PdZnIn (101) surface (space group Pnma)
functional: r²SCAN
remark: on (101), O next to In, H to Pd
activation barrier Ea for dissociative adsorption of H2O(g) calculated with the r2SCAN functional: 0.43 eV
Ea(H2O* dissociation, r2SCAN): 0.88 eV
TS energy for H2O bond scission calculated with the r2SCAN meta-GGA: 0.431 eV

NbRh (101) surface (space group P4/mmm)
functional: r²SCAN
remark: on (101)
activation barrier Ea for dissociative adsorption of H2O(g) calculated with the r2SCAN functional: 0.00 eV